Computed values

## potassium yttrium pentafluoride (space group Pnma)
r2SCAN meta-GGA results
principal EFG component V_zz at the K site: 1.34 ×10²¹ V/m²
potassium electric field gradient (EFG) asymmetry parameter: 0.93
magnitude of the K quadrupole coupling constant: 1.96 MHz
highest nuclear quadrupole resonance frequency of potassium: 1.11 MHz
principal EFG component V_zz at the Y site: -5.60 ×10²¹ V/m²
yttrium electric field gradient (EFG) asymmetry parameter: 0.34